[r2SCAN] Ag7O8 (space group Fm-3m, cubic): unit cell volume (Z = 4) = 961.2 Å³
[r2SCAN+rVV10] Ag5PuBr12 (space group C2/m): unit cell volume = 1010 Å³, number of formula units Z = 2
[r2SCAN] TaReSi (space group Pnma): unit cell volume (12 atoms) = 181.7 Å³
[PBE] CuSc2 (space group I4/mcm, tetragonal): unit cell volume = 243.7 Å³, number of atoms in the cell = 12
[SevenNet-0 (machine-learned potential)] AlSc5N6 (space group Pmmm, orthorhombic): unit cell volume = 131.8 Å³, number of atoms in the cell = 12
[r2SCAN] Mn4TmGe2 (space group R-3m, rhombohedral): unit cell volume (hexagonal axes) = 345.9 Å³, number of formula units Z = 3
[r2SCAN] Al6PdSc2 (space group P-3m1, trigonal): unit cell volume (Z = 1) = 158.1 Å³
[MACE-MPA-0 (machine-learned potential)] ε-tantalum(III) nitride (space group P-62m, hexagonal): unit cell volume = 66.97 Å³, number of atoms in the cell = 6
[PBEsol] CuRu2Co (space group P4/mmm, tetragonal): unit cell volume = 48.55 Å³, number of atoms in the cell = 4
[PBEsol] CuZrHf4 (space group P4/mmm, tetragonal): unit cell volume = 119.5 Å³, number of atoms in the cell = 6, volume per atom = 19.91 Å³
[MACE-MPA-0 (machine-learned potential)] CrMn2ZnO6 (space group R3, rhombohedral): unit cell volume (hexagonal axes, 30 atoms) = 311.1 Å³
[r2SCAN+rVV10] Ba5As3H (space group P63/mcm, hexagonal): unit cell volume = 576.7 Å³, number of formula units Z = 2
[r2SCAN+rVV10] AuSn2Se4 (space group R-3m): unit cell volume (hexagonal axes, Z = 3) = 505.3 Å³
[PET-OMAD-S (machine-learned potential)] periclase (magnesium monoxide): unit cell volume = 75.07 Å³, number of formula units Z = 4, volume per atom = 9.384 Å³
[PBEsol] HgAgS (space group C2/m, monoclinic) (remark: doubtful: it relaxed to a cell whose proportions differ from the given one's by over 8%): unit cell volume = 273.9 Å³, number of formula units Z = 4, volume per atom = 22.82 Å³
[PBEsol] InAu2SnBi (space group C2/m): unit cell volume = 491.6 Å³, number of atoms in the cell = 20
[PBEsol] RhHf2 (space group I4/mmm, tetragonal): unit cell volume = 109.5 Å³, number of atoms in the cell = 6
[r2SCAN] ZnNi2Ge (space group Fm-3m, cubic): unit cell volume = 188.8 Å³, number of formula units Z = 4
[r2SCAN] Ti6In2N7 (space group P63/mmc, hexagonal): unit cell volume (30 atoms) = 344.7 Å³
[HSE06+D3] InCuBi2O6 (space group P-1, triclinic): unit cell volume (Z = 1) = 131.3 Å³
[r2SCAN] AuFeHfSi2 (space group I-4m2, tetragonal): unit cell volume = 148.5 Å³, number of atoms in the cell = 10
[PBE+D3(BJ)] β-gallium monoselenide (space group P63/mmc, hexagonal): unit cell volume (Z = 4) = 197.2 Å³
[PET-OMAD-S (machine-learned potential)] HgZnSn2O6 (space group R3): unit cell volume (hexagonal axes) = 369.2 Å³, number of formula units Z = 3
[PBEsol] AlB2-type niobium diboride: unit cell volume (Z = 1) = 27.27 Å³
[PBEsol] Ti3CN2 (space group P-3m1, trigonal): unit cell volume (6 atoms) = 56.95 Å³, volume per atom = 9.492 Å³
[r2SCAN] α-PbO2-type magnesium difluoride: unit cell volume (12 atoms) = 128.4 Å³, volume per atom = 10.70 Å³
[PBE] B3 beryllium monosulfide: unit cell volume = 116.0 Å³, number of atoms in the cell = 8
[r2SCAN] olivine-type Mg2SiS4: unit cell volume = 560.6 Å³, number of formula units Z = 4, volume per atom = 20.02 Å³
[r2SCAN] Zn2SeTe (space group P3m1, trigonal): unit cell volume = 307.6 Å³, number of formula units Z = 3
[HSE06] yttrium platinum antimonide (space group F-43m, cubic): unit cell volume (12 atoms) = 282.7 Å³
[MACE-MPA-0 (machine-learned potential)] AlNiPtAs (space group Pmn21, orthorhombic): unit cell volume = 121.4 Å³, number of formula units Z = 2
[r2SCAN] Mn5AgGe4 (space group Cm): unit cell volume = 620.4 Å³, number of atoms in the cell = 40